1. FePt2Ni (P4/mmm): PET-OMat-S (machine-learned potential) volume of the conventional unit cell 52.79 Å³, number of formula units Z 1
2. orthorhombic InVO4: DFT-r2SCAN unit cell volume (Z = 4) 326.6 Å³
3. GeZrN2 (P-6m2): DFT-PBE volume of the conventional unit cell 51.76 Å³, number of atoms in the cell 4, volume per atom 12.94 Å³
4. BaHg3Sc2Ru2O12 (Pn-3): r2SCAN+rVV10 unit cell volume 490.0 Å³, number of atoms in the cell 40, volume per atom 12.25 Å³